Computed values

DFT (r2SCAN) run on ScAl5N5 (P3m1) finished: conventional cell volume (11 atoms) = 129.9 Å³, volume per atom = 11.81 Å³
DFT-PBEsol run on rutile-type PdF2 finished: conventional cell volume = 80.16 Å³, number of atoms in the cell = 6, volume per atom = 13.36 Å³
optB88-vdW run on V2Pt3 (I4/mmm) finished: conventional cell volume = 146.1 Å³, number of atoms in the cell = 10
optB86b-vdW run on TaBSe (R-3m) finished: conventional cell volume (hexagonal axes, 18 atoms) = 270.5 Å³, volume per atom = 15.03 Å³
DFT (r2SCAN) run on TaNiAl (Imma) finished: conventional cell volume (12 atoms) = 165.8 Å³
DFT (r2SCAN) run on W3Al (Cmmm) finished: conventional cell volume (Z = 2) = 124.6 Å³
DFT (r2SCAN) run on Cd3In2GaP3Se3 (Cm) finished: conventional cell volume (24 atoms) = 625.2 Å³
DFT-PBE run on KAsSe2 (Cc) finished: conventional cell volume = 1096 Å³, number of atoms in the cell = 32, volume per atom = 34.26 Å³
DFT-PBEsol run on AuSbS (Pmn21) finished: conventional cell volume = 141.4 Å³, number of formula units Z = 2
DFT (r2SCAN) run on Th2N2S (P-3m1) finished: conventional cell volume = 97.15 Å³, number of formula units Z = 1
DFT-PBEsol run on hexagonal WO3 (P6/mmm) finished: conventional cell volume = 181.0 Å³, number of atoms in the cell = 12, volume per atom = 15.08 Å³
SevenNet-l3i5 (machine-learned potential) run on RhNi3 (I4/mmm) finished: conventional cell volume (8 atoms) = 94.69 Å³, volume per atom = 11.84 Å³
DFT (r2SCAN) run on Ba2Mg3O5 (C2/m) finished: conventional cell volume (20 atoms) = 288.4 Å³
r2SCAN+U run on Co2GeO5 (C2/c) finished: conventional cell volume = 289.0 Å³, number of atoms in the cell = 32
DFT (r2SCAN) run on LiFeO2 (I-42d) finished: conventional cell volume (Z = 4) = 173.6 Å³
DFT-PBEsol run on Ti5Mn4Co (P4/mmm) finished: conventional cell volume (Z = 1) = 126.4 Å³, volume per atom = 12.64 Å³
DFT (r2SCAN) run on Zn8Al (I4/mmm) finished: conventional cell volume (Z = 2) = 262.4 Å³, volume per atom = 14.58 Å³
MACE-MPA-0 (machine-learned potential) run on Sc3Al2N5 (Immm) finished: conventional cell volume (20 atoms) = 207.0 Å³
r2SCAN+rVV10 run on SnTeS4 (P2/m) finished: conventional cell volume = 143.7 Å³, number of formula units Z = 1, volume per atom = 23.95 Å³
DFT (r2SCAN) run on Ca3PtIn5 (P-62m) finished: conventional cell volume (Z = 1) = 226.3 Å³
r2SCAN+D3(BJ)-ATM run on Rh2ZnSn4 (R-3m) finished: conventional cell volume (hexagonal axes, Z = 3) = 431.3 Å³
r2SCAN+rVV10 run on Li2AlCl5 (P21) finished: conventional cell volume = 365.1 Å³, number of atoms in the cell = 16
DFT (r2SCAN) run on InPO4·H2O (P-1) finished: conventional cell volume (18 atoms) = 185.9 Å³
DFT (r2SCAN) run on HfPd6Cu (P4/mmm) finished: conventional cell volume = 120.3 Å³, number of formula units Z = 1, volume per atom = 15.04 Å³